Computed values

Compound; Symmetry; Method; Remark; Energy relative to the P-3m1 order with 33% unlike pairs [meV/atom]
Sn3S2Se4; #156; PBEsol+D3(BJ); doubtful: it includes the strain energy of another functional's geometry; -0.401